Calculated properties

## Ra₆Se₅S [C2/m]
r2SCAN+rVV10 results
sulfur electric field gradient (V_zz): 0.035 ×10²¹ V/m²
electric field gradient asymmetry η at the sulfur nucleus: 0.10
abs(C_Q) for S: 0.059 MHz
highest S NQR frequency: 0.030 MHz

## PdGeTe [Pca21]
DFT-r2SCAN results
bulk modulus: 95 GPa

## V₂AlC MAX phase, dilute-limit Sn incorporation
DFT-r2SCAN results
remark: it replaces Al
enthalpy of solution at saturation: 0.07 eV
volume difference relative to the pure host: 4.2 Å³ per solute atom

## potassium copper tantalum selenide K₂CuTaSe₄ [Fddd]
r2SCAN+rVV10 results
C11: 73.6 GPa
C12: 15.4 GPa
C13: 14.4 GPa
C22: 32.8 GPa
C23: 9.8 GPa
C33: 37.6 GPa